Calculated properties

| Compound | Symmetry | System | Theory | Remark | Highest zone-center phonon frequency [cm⁻¹] |
|---|---|---|---|---|---|
| LiSrAlF6 (LiSAF) | - | - | r²SCAN | without LO-TO splitting | 707 |
| orthorhombic BaNb2O6 | Pmma | - | r²SCAN | has imaginary modes; without LO-TO splitting | 841 |
| monoclinic Rb4ThO4 | C2/m | - | r²SCAN | without LO-TO splitting | 498 |
| trigonal SnGe8Si3 | P3m1 | - | PET-OMAD-S (machine-learned potential) | without LO-TO splitting | 380 |
| cubic CoIn | Pm-3m | - | r²SCAN | without LO-TO splitting | 201 |
| hexagonal ScHfN2 | P63/mmc | - | GGA-PBEsol | without LO-TO splitting | 622 |
| triclinic Ag3CuS2 | P1 | - | r²SCAN | has imaginary modes; without LO-TO splitting | 400 |
| orthorhombic Mg2HgZnTe4 | Pmm2 | keeping the Cd2HgZnTe4 lattice | HSE | without LO-TO splitting | 254 |